At the r²SCAN level, Y<sub>4</sub>IrTe (Pnma) shows a PDOS(E<sub>F</sub>) of yttrium 4d orbitals per eV per atom of Y of 0.79, a PDOS(E<sub>F</sub>) of iridium 5d orbitals per eV per atom of Ir of 0.21, a PDOS(E<sub>F</sub>) of tellurium 5s orbitals per eV per atom of Te of 0.007 and a PDOS(E<sub>F</sub>) of tellurium 5p orbitals per eV per atom of Te of 0.040.

At the r2SCAN+rVV10 level, InGa<sub>2</sub>Bi<sub>2</sub> (P4/mbm) shows a g(E<sub>F</sub>) of 0.40 per eV per atom.

According to r²SCAN, BaLa<sub>2</sub>SnTe<sub>2</sub> (Cmcm) has a formation energy per atom of -1.59 eV per atom.

At the r²SCAN level, ZrRhIn5 (P4/mmm) shows a relative increase in electrical resistivity with temperature at 300 K of 0.35 % per K, an electrical resistivity at 77 K of 4.0 uOhm cm, a ρ<sub>wire</sub> (8 nm, 300 K, best of three axes) of 30 uOhm cm, a current-weighted electron mean free path at 300 K of 8.8 nm, a Drude momentum relaxation time at 300 K of 9.9 fs and a carrier thermal conductivity at 300 K according to the Wiedemann–Franz law of 36 W m-1 K-1.